Calculated properties

B11 TiAu in #129, cobalt at the titanium position, substitution level 1/16 / HSE12 (remark: doubtful: the cells may be in different spin or electronic states, so their differences needn't come from the stated change) / near-Fermi-level density of states (DOS, window half-width ≈ 0.4 eV): 0.363 states/eV per atom